First-principles data

r2SCAN meta-GGA gives FeVO3 [Pna21] a magnetic moment of 0.00 μB/formula unit. r2SCAN meta-GGA gives La$_{10}$Bi$_8$O$_{27}$ [P1] a magnetic moment of 0.00 μB/formula unit. r²SCAN+rVV10 gives KGeTaS$_5$ [P1] a magnetic moment of 0.00 μB/formula unit. r2SCAN meta-GGA gives W2CoIr9 [P4/mmm] a magnetic moment of 0.00 μB/formula unit. r2SCAN meta-GGA predicts that CaAl$_9$TiO$_{15}$(BO$_3$) [P6$_3$/m] has a magnetic moment of 0.00 μB/formula unit. r²SCAN+rVV10 gives La$_8$SiAs$_5$ [I-4] a magnetic moment of 0.00 μB/formula unit. r2SCAN meta-GGA gives Sc7O6N [R-3] a magnetic moment of 0.00 μB/formula unit. DFT (PBE) predicts that TiNi2Ga2 [I4/mmm] has a magnetic moment of 0.00 μB/formula unit.